- MgIrPdGa [Pmmm, no. 47]: DFT-r2SCAN elastic constant (C11) 269 GPa, elastic constant (C12) 140 GPa, elastic constant (C13) 122 GPa, elastic constant (C22) 310 GPa, elastic constant (C23) 85.0 GPa, elastic constant (C33) 264 GPa
- Y<sub>6</sub>Ru<sub>5</sub>Ga [Immm, no. 71]: DFT-r2SCAN elastic constant (C11) 177 GPa, elastic constant (C12) 69.4 GPa, elastic constant (C13) 83.2 GPa, elastic constant (C22) 187 GPa, elastic constant (C23) 71.9 GPa, elastic constant (C33) 178 GPa
- Zr<sub>5</sub>O<sub>2</sub>N<sub>5</sub> [Cm, no. 8]: DFT-r2SCAN elastic constant (C11) 454 GPa, elastic constant (C12) 126 GPa, elastic constant (C13) 160 GPa, elastic constant (C22) 522 GPa, elastic constant (C23) 124 GPa, elastic constant (C33) 350 GPa
- Rh5ZnB2 (rhodium zinc boride) [No. 71]: DFT-r2SCAN elastic constant (C11) 300 GPa, elastic constant (C12) 154 GPa, elastic constant (C13) 200 GPa, elastic constant (C22) 406 GPa, elastic constant (C23) 177 GPa, elastic constant (C33) 306 GPa
- aluminium monoselenide [P-6m2, no. 187]: r2SCAN+rVV10 and r2SCAN elastic constant (C11) 101 GPa, elastic constant (C12) 27.8 GPa, elastic constant (C13) 9.4 GPa, elastic constant (C33) 31.9 GPa, elastic constant (C44) 8.3 GPa
- HfTaSe4 [C2/m]: r2SCAN+rVV10 elastic constant (C44) 50.4 GPa, elastic constant (C55) 32.8 GPa, elastic constant (C66) 18.0 GPa, elastic constant (C15) -8.2 GPa, elastic constant (C25) -3.4 GPa, elastic constant (C35) -32.5 GPa
- MnPdAu4 [C2/m]: DFT-r2SCAN (remark: elastically unstable) elastic constant (C44) -12.4 GPa, elastic constant (C55) 54.4 GPa, elastic constant (C66) 44.7 GPa, elastic constant (C15) -3.3 GPa, elastic constant (C25) -0.2 GPa, elastic constant (C35) -6.2 GPa
- Ta3P6TeO24 [R3]: DFT-r2SCAN elastic constant (C11) 101 GPa, elastic constant (C12) 39.0 GPa, elastic constant (C13) 36.8 GPa, elastic constant (C33) 58.8 GPa, elastic constant (C44) 35.2 GPa, elastic constant (C14) -12.2 GPa
- scheelite gadolinium orthovanadate: DFT-r2SCAN elastic constant (C11) 243 GPa, elastic constant (C12) 125 GPa, elastic constant (C13) 104 GPa, elastic constant (C33) 215 GPa, elastic constant (C44) 59.6 GPa, elastic constant (C66) 75.7 GPa
- La(CO3)F [P-62m]: DFT-r2SCAN elastic constant (C11) 164 GPa, elastic constant (C12) 95.2 GPa, elastic constant (C13) 59.9 GPa, elastic constant (C33) 274 GPa, elastic constant (C44) 37.4 GPa
- SnPO<sub>4</sub> [P2<sub>1</sub>/c, no. 14]: DFT-r2SCAN elastic constant (C11) 96.4 GPa, elastic constant (C12) 14.5 GPa, elastic constant (C13) 36.4 GPa, elastic constant (C22) 87.3 GPa, elastic constant (C23) 56.4 GPa, elastic constant (C33) 145 GPa
- Ni<sub>7</sub>Ga<sub>3</sub> [C2/m, no. 12]: DFT-r2SCAN elastic constant (C44) 118 GPa, elastic constant (C55) 57.5 GPa, elastic constant (C66) 111 GPa, elastic constant (C15) 24.2 GPa, elastic constant (C25) 16.1 GPa, elastic constant (C35) -37.7 GPa